DFT results

Cr3Mg10S13 (R3, #146) was studied in HSE06 hybrid DFT, where its calculated minimum direct band gap equals 1.84 eV.

Y2Ni2Au (Cmmm) was studied in r2SCAN meta-GGA, where its 450 nm reflectance equals 51 %, its 550 nm reflectance equals 55 %, its 633 nm reflectance equals 57 % and its 650 nm reflectance equals 58 %.

Within HSE06 hybrid DFT, RbIrS2 (P-3m1) is found to have an effective mass of electrons of 0.43 m₀.

Within HSE06 hybrid DFT, BaGaBO3F2 (P63/m, #176) is found to have a largest principal value of the lattice thermal conductivity tensor at 300 K (HSE06, phonon BTE) of 1.62 W m-1 K-1.